[r2SCAN meta-GGA] orthorhombic MgNi₂P (space group Pnma): heat capacity at constant volume (50 K) = 14.8 J/(mol K), heat capacity at constant volume (100 K) = 46.0 J/(mol K), heat capacity at constant volume (200 K) = 78.0 J/(mol K), heat capacity at constant volume (298 K) = 88.8 J/(mol K), heat capacity at constant volume (600 K) = 96.8 J/(mol K), heat capacity at constant volume (1000 K) = 98.8 J/(mol K)